Computed values

Lu2Be2SiO7 in P-421m by r²SCAN => net moment 0.00 μB/formula unit
L12-ordered NiPt₃ by GGA-PBE (remark: doubtful; other calculations of this phase find no net moment) => total magnetic moment 1.24 μB/formula unit
HfKS₂ in R3̄m, no. 166 by r2SCAN+rVV10 => total spin moment 0.00 μB/formula unit
BaHgK₂Sb₂ in Pmc2₁, no. 26 by r2SCAN+rVV10 => magnetic moment 0.00 μB per formula unit
CoMn₂O₅ in Cc, no. 9 by r2SCAN+U => net magnetic moment 3.00 μB/formula unit
KFe2Se3 in Cmcm by HSE (remark: other calculations of this phase find no net moment) => net magnetic moment 5.00 μB/formula unit
BaF₉LiMgPb₂ in Cm, no. 8 by HSE => net magnetic moment 0.00 μB per formula unit
CrIr₃ in Pm3̄m, no. 221 by GGA-PBEsol => net magnetic moment 1.11 μB/formula unit
AsFeO₄ in C2, no. 5 by GGA-PBEsol => net magnetic moment 0.00 μB per formula unit
MgS₂Zn in F4̄3m, no. 216 by HSE => magnetic moment per formula unit 0.00 μB
Be₂Hf₂InIr₅ in P4/mbm, no. 127 by r²SCAN => total spin moment per formula unit 0.00 μB
FeIr₂Ni in P4/mmm, no. 123 by r²SCAN => net magnetic moment 0.00 μB per formula unit
CuNi₁₂VZn₂ in P4/mmm, no. 123 by r²SCAN (remark: the magnetic order is undecided) => magnetic moment 4.41 μB/formula unit
AgF₆U in Ia3̄, no. 206 by r2SCAN+U (remark: the magnetic order is undecided) => magnetic moment 1.00 μB per formula unit
FeLa₂LiO₆ in I4/m, no. 87 by GGA-PBE => magnetic moment 0.00 μB/formula unit
P₄S₁₆ in P1̄, no. 2 by r2SCAN+D3 => magnetic moment 0.00 μB/formula unit
V2S3Se in Pm by OFR2 => net magnetic moment per formula unit 2.05 μB
B₂Mg₅ in I4/mcm, no. 140 by r²SCAN => magnetic moment per formula unit 0.00 μB
Ac₂HfTe₅ in Pnma, no. 62 by r²SCAN => magnetic moment per formula unit 0.00 μB
Mn7O8(AsO4) in F-43m by r2SCAN+U => total magnetic moment per formula unit 30.0 μB
FeGaHfPd in I4̄m2, no. 119 by HSE => magnetic moment per formula unit 0.00 μB
OZn in F4̄3m, no. 216 by r2SCAN+rVV10 => magnetic moment 0.00 μB/formula unit
HfO₆RuSr₂ in P4/mmm, no. 123 by GGA-PBE (remark: another spin order may be lower) => total spin moment 1.99 μB/formula unit
Pd₃Sb₄Sr₂Ti in P4̄m2, no. 115 by r²SCAN => magnetic moment 0.00 μB per formula unit
PtSnTa₆ in Pm3̄, no. 200 by r²SCAN (remark: the magnetic order is undecided) => magnetic moment 0.74 μB per formula unit
Fr₂PtSb in Amm2, no. 38 by r2SCAN+rVV10 => net moment 0.00 μB/formula unit
MnSe₃Zr in P3̄1m, no. 162 by r2SCAN+rVV10 => total magnetic moment 0.00 μB/formula unit
Mn₂Ni₃Rh₃ in P4̄m2, no. 115 by DFT-LDA (remark: another spin order may be lower) => magnetic moment per formula unit 5.66 μB
NiGeO3 in Pna21 by r2SCAN+U => net moment 0.00 μB/formula unit
Ge₂Li₄N₆Sr₃ in C2/m, no. 12 by HSE => magnetic moment 0.00 μB per formula unit
PtYb in Cmcm, no. 63 by r²SCAN => net magnetic moment per formula unit 0.00 μB
ClLuO in P4/nmm, no. 129 by r2SCAN+D4 => net moment per formula unit 0.00 μB